Simulation summary

monoclinic Zn₃Mo₂O₉(101)/tetragonal MgF₂(110) heterointerface by r2SCAN+rVV10 with HSE06 band edges → hole barrier from Zn₃Mo₂O₉ into MgF₂ 3.15 eV, electron barrier from MgF₂ into Zn₃Mo₂O₉ -2.08 eV
Y₆Pd₅Ga in Cmmm by r²SCAN → bandwidth of hyperbolic dispersion 0.00 eV, average interband ε₂ between 800 and 2500 nm 26
MgZrIrIn in F4̄3m, -3% strain applied along the [110] axis by HISS → calculated band-gap energy 1.10 eV
C₃₀H₁₈N₄ in P1̄ by r2SCAN+rVV10 shifted to the HSE06 gap → calculated optical absorption onset relative to Eg 0.01 eV, energy at which direct absorption first reaches 10 per micrometre 1.93 eV, ideal solar cell efficiency for a 0.5 μm thick absorber with direct absorption only 17.1 %
Heusler YAu₂In in Fm3̄m by LDA → calculated band-gap energy 0.00 eV
LiMnRuO6 in C2 by r²SCAN → hole effective mass along the b axis 3.0 m0, hole effective mass mh* at 19° from [001] 4.3 m0, hole effective mass at 19° from the a* axis 8.6 m0
AgZn₃InS₅ in P1, indium-site magnesium (MgIn), 1a site (0.5, 0.74, 0.2), most favorable growth conditions for the defect by r2SCAN with HSE06 band edges (remark: further charges may be stable) → formation energy at the VBM for charge state +1 1.07 eV, formation energy at the VBM for charge state 0 0.98 eV, formation energy at the VBM for charge state -1 1.32 eV
LaScZn₂In₂ in P3m1 by r²SCAN → mean La Bader volume 24.5 Å^3, mean Sc Bader volume 13.3 Å^3, mean Zn Bader volume 21.3 Å^3, mean In Bader volume 28.6 Å^3
Zr₃Au₄Ge₂ in P6̄2m by r²SCAN → principal component of the electric field gradient at the zirconium site -2.56 ×10²¹ V/m², Zr-site field-gradient asymmetry parameter 0.42, abs(CQ) for Zr 10.9 MHz, highest zero-field quadrupole resonance frequency of the Zr nuclei 3.17 MHz, principal component of the electric field gradient at the germanium site -6.66 ×10²¹ V/m², Ge-site field-gradient asymmetry parameter 0.00
Ta2MoRh in Fm-3m by r²SCAN → Tc (μ* = 0.10) 7.0 K, Tc (μ* = 0.16) 3.9 K
HfPt₂S₂Se₄ in Cm by PET-OMat-S+D3(BJ) (machine-learned potential) → formation enthalpy -0.73 eV atom⁻¹
CsScGeS₄ in I222 by G0W0@r2SCAN → calculated smallest vertical QP gap minus fundamental QP gap (G₀W₀ without e–h interaction) 0.00 eV
clinoenstatite (MgSiO₃) in P2₁/c, (010)-oriented surface, terminated by a half-occupied layer of O over MgO by r²SCAN → outward relaxation of surface O atoms relative to the slab center 0.05 Å
BaLa2Cr2O7 in I4/mmm, at 600 K by r2SCAN+U → κL,a 3.6 W/(m K), κL along b 3.6 W/(m K), κ_lat (c axis) 3.2 W/(m K)
SrZr₄N₆ in Cmcm, at a temperature of 600 K by r²SCAN → 50% quantile of the κL-weighted phonon frequency distribution for a 100 nm grain size 116 cm-1, 90% quantile of the κL-weighted phonon frequency distribution for a 100 nm grain size 283 cm-1
YAsOSe₂ in P4/nmm by r2SCAN+SOC (remark: The undoped crystal's own electrons and holes change the coefficient by 10 μV/K or more up to 10¹⁸ per cm³ at 300 K, up to 10¹⁹ at 600 K and up to 10²⁰ at 900 K, and the second set's often at heavier doping and lower temperature too. Those values, of which some even have their sign reversed, hang on the gap, and on giving electrons and holes the same relaxation time. r2SCAN usually makes a gap too narrow) → thermoelectric power of the undoped crystal parallel to the a axis at 900 K -58 μV/K